Simulation summary

r2SCAN+U gives Mn3ReO6 (P1) a DOS(E_F) (with SOC) of 0.06 per eV per atom.